Formula	Symmetry	Functional	Result
NiTi4Sb2	I4/mcm	r2SCAN	Fermi-level DOS including spin-orbit effects 0.51 per eV per atom
AlPtPdMn	F-43m	r2SCAN	Fermi-level DOS including spin-orbit effects 0.35 per eV per atom
Ir19Ca5P12	P-62m	r2SCAN	Fermi-level DOS including spin-orbit effects 0.28 per eV per atom; cohesive energy including spin-orbit coupling 5.56 eV atom⁻¹
IrCa	P63/mmc	r2SCAN	Fermi-level DOS including spin-orbit effects 0.27 per eV per atom; cohesive energy including spin-orbit coupling 4.65 eV atom⁻¹
AuZr2B2	Cmmm	r2SCAN	Fermi-level DOS including spin-orbit effects 0.49 per eV per atom
InNb6Ta	Pm-3	r2SCAN	Fermi-level DOS including spin-orbit effects 0.73 per eV per atom
La2MgIr3Ge4	P-4m2	r2SCAN	Fermi-level DOS including spin-orbit effects 0.55 per eV per atom
HfBaSb2	R-3m	r²SCAN+rVV10	Fermi-level DOS including spin-orbit effects 0.18 per eV per atom
TaNb3Se8	R-3m	r²SCAN+rVV10	Fermi-level DOS including spin-orbit effects 0.61 per eV per atom
AgBiO3	R-3	r2SCAN	Fermi-level DOS including spin-orbit effects 0.16 per eV per atom
Sn4Pd4Sr	I4/m	r2SCAN	Fermi-level DOS including spin-orbit effects 0.17 per eV per atom
Ca2ScPt3Si4	P-4m2	r2SCAN	Fermi-level DOS including spin-orbit effects 0.47 per eV per atom; cohesive energy including spin-orbit coupling 5.15 eV atom⁻¹